Computed values

- Cs2SnS3 (space group C2/m): r2SCAN+rVV10 electron mass 13° off the c-axis 0.50 m0, me*[010] 0.51 m0, me* (13° from a*) 0.72 m0
- Tl2PdI4 (space group P4/mmm): r2SCAN+rVV10 ab-plane effective electron mass 0.38 m0, c-axis electron effective mass 2.9 m0
- SrMgF4 (space group I41/a): r2SCAN meta-GGA ab-plane effective electron mass 0.54 m0, c-axis electron effective mass 0.55 m0
- C8H12CdCl2N6O6 (space group P-1): r2SCAN+rVV10 me* at 17° from [101] 21 m0, me* at 7° from [10−1] 22 m0